| formula | space group | theory | result |
|---|---|---|---|
| Na2RbTe2 | P2_1/m | r²SCAN+rVV10 | states at the Fermi level per eV per atom of its element (Te 5s) 0.011; states at the Fermi level per eV per atom of its element (Te 5p) 0.11 |
| Au3In2Ga2 | C2/m | DFT (r2SCAN) | states at the Fermi level per eV per atom of its element (Au 5d) 0.077; states at the Fermi level per eV per atom of its element (In 5s) 0.12; states at the Fermi level per eV per atom of its element (In 5p) 0.32; states at the Fermi level per eV per atom of its element (Ga 4s) 0.073; states at the Fermi level per eV per atom of its element (Ga 4p) 0.37 |
| RhZr2B6 | Pbam | DFT (r2SCAN) | states at the Fermi level per eV per atom of its element (Zr 4d) 0.28; states at the Fermi level per eV per atom of its element (Rh 4d) 0.55; states at the Fermi level per eV per atom of its element (B 2p) 0.11 |
| GaIn4Sr | Cmcm | DFT (r2SCAN) | states at the Fermi level per eV per atom of its element (Sr 4d) 0.36; states at the Fermi level per eV per atom of its element (In 5s) 0.11; states at the Fermi level per eV per atom of its element (In 5p) 0.32; states at the Fermi level per eV per atom of its element (Ga 4s) 0.092; states at the Fermi level per eV per atom of its element (Ga 4p) 0.23 |
| Ag5Sc4Ca | P4/mmm | DFT (r2SCAN) | states at the Fermi level per eV per atom of its element (Ca 3d) 0.53; states at the Fermi level per eV per atom of its element (Sc 3d) 0.93; states at the Fermi level per eV per atom of its element (Ag 4d) 0.056 |
| AuRu2Y4 | R-3m | DFT (r2SCAN) | states at the Fermi level per eV per atom of its element (Y 4d) 0.53; states at the Fermi level per eV per atom of its element (Ru 4d) 0.27; states at the Fermi level per eV per atom of its element (Au 5d) 0.024 |
| AuPt3Sr2Ge4 | P-4m2 | DFT (r2SCAN) | states at the Fermi level per eV per atom of its element (Sr 4d) 0.39; states at the Fermi level per eV per atom of its element (Pt 5d) 0.28; states at the Fermi level per eV per atom of its element (Au 5d) 0.14; states at the Fermi level per eV per atom of its element (Ge 4s) 0.040; states at the Fermi level per eV per atom of its element (Ge 4p) 0.45 |
| Ga9Ir2Sc3 | Immm | DFT (r2SCAN) | states at the Fermi level per eV per atom of its element (Sc 3d) 0.42; states at the Fermi level per eV per atom of its element (Ir 5d) 0.44; states at the Fermi level per eV per atom of its element (Ga 4s) 0.017; states at the Fermi level per eV per atom of its element (Ga 4p) 0.12 |
| Zn7Mg2Ca3 | R-3m | DFT (r2SCAN) | states at the Fermi level per eV per atom of its element (Ca 3d) 0.65; states at the Fermi level per eV per atom of its element (Zn 3d) 0.007 |
| Zn2Sc6CN | Fm-3m | DFT (r2SCAN) | states at the Fermi level per eV per atom of its element (Sc 3d) 1.06; states at the Fermi level per eV per atom of its element (Zn 3d) 0.012; states at the Fermi level per eV per atom of its element (C 2p) 0.030; states at the Fermi level per eV per atom of its element (N 2p) 0.016 |
| BaPdSb | I41md | r²SCAN+rVV10 | states at the Fermi level per eV per atom of its element (Ba 5d) 0.31; states at the Fermi level per eV per atom of its element (Pd 4d) 0.37; states at the Fermi level per eV per atom of its element (Sb 5s) 0.014; states at the Fermi level per eV per atom of its element (Sb 5p) 0.78 |
| Mg7Ca2 | R-3m | DFT (r2SCAN) | states at the Fermi level per eV per atom of its element (Ca 3d) 0.79 |
| Y2NiGe | P21/m | DFT (r2SCAN) | states at the Fermi level per eV per atom of its element (Y 4d) 0.26; states at the Fermi level per eV per atom of its element (Ni 3d) 0.17; states at the Fermi level per eV per atom of its element (Ge 4s) 0.007; states at the Fermi level per eV per atom of its element (Ge 4p) 0.21 |
| Pu3F8 | Pm-3m | r²SCAN+U | states at the Fermi level per eV per atom of its element (Pu 6d) 0.039; states at the Fermi level per eV per atom of its element (Pu 5f) 2.66; states at the Fermi level per eV per atom of its element (F 2p) 0.017 |
| V4PbSe8 | C2/m | DFT (r2SCAN) | states at the Fermi level per eV per atom of its element (Pb 6s) 0.014; states at the Fermi level per eV per atom of its element (Pb 6p) 0.084; states at the Fermi level per eV per atom of its element (V 3d) 0.91; states at the Fermi level per eV per atom of its element (Se 4p) 0.12 |
| VNiRh6 | I4/mmm | DFT (r2SCAN) | states at the Fermi level per eV per atom of its element (V 3d) 0.72; states at the Fermi level per eV per atom of its element (Ni 3d) 0.74; states at the Fermi level per eV per atom of its element (Rh 4d) 1.15 |